* Pt2Ni (I41/amd): r2SCAN magnetic moment 1.62 μB per formula unit
* HfMnRuRh (F-43m): LDA (remark: other calculations of this phase find no net moment) magnetic moment 4.10 μB per formula unit
* Cs2TeCl2F4 (P-1): r2SCAN magnetic moment 0.00 μB per formula unit
* LiPt2 (P63/mmc): PBE magnetic moment 0.00 μB per formula unit
* In5Se2S4 (R-3m): r2SCAN+rVV10 magnetic moment 0.00 μB per formula unit
* Hf2NbTiO8 (P-42m): LDA (remark: doubtful: the run may have ended in a false, metastable or unconverged electronic or spin state) magnetic moment 0.00 μB per formula unit
* ErNb4Se8 (P63/mmc): r2SCAN+rVV10 (remark: 4f moments left out) magnetic moment 0.00 μB per formula unit
* SrCuMn2F8 (Cmmm): r2SCAN (remark: doubtful; another spin order may be lower) magnetic moment 9.0 μB per formula unit
* GaGe8As (Imm2): r2SCAN magnetic moment 0.00 μB per formula unit
* K2MgNi4Ge3 (I4/mmm): PBE magnetic moment 0.00 μB per formula unit
* TaW3B4 (Pm): PBEsol magnetic moment 0.00 μB per formula unit
* LaTi2SnC (P4/mmm): PBEsol (remark: another spin order may be lower) magnetic moment 0.87 μB per formula unit
* Tl2S (P-3m1): vdW-DF-cx magnetic moment 0.00 μB per formula unit
* Ra3W2O9 (P63/mmc): r2SCAN magnetic moment 0.00 μB per formula unit
* ZrNF (R-3m): r2SCAN+D4 magnetic moment 0.00 μB per formula unit
* Sc2InS (R-3m): r2SCAN magnetic moment 0.00 μB per formula unit